DFT results

compound  symmetry  method  result
Ti2NbSi  P42/n  r2SCAN  unit cell volume (32 atoms) 527.0 Å³; volume per atom 16.47 Å³
BaCa2S3  Immm  r2SCAN  unit cell volume (12 atoms) 332.1 Å³
Sr2CuAl  R3m  r2SCAN  unit cell volume (hexagonal axes, 12 atoms) 413.8 Å³
LiWO2  R-3m  PET-OMat-S (machine-learned potential)  unit cell volume (hexagonal axes, 12 atoms) 115.1 Å³
SnSi2O6  C2  PBE  unit cell volume 267.4 Å³; number of formula units Z 2; volume per atom 14.86 Å³
YFCl2  P63/mmc  LDA  unit cell volume (8 atoms) 158.8 Å³
Nb3W5  Im-3m  PBEsol  unit cell volume (16 atoms) 260.3 Å³; volume per atom 16.27 Å³
PbNb2CCl2  P-3m1  r2SCAN+rVV10  unit cell volume 235.1 Å³; number of formula units Z 2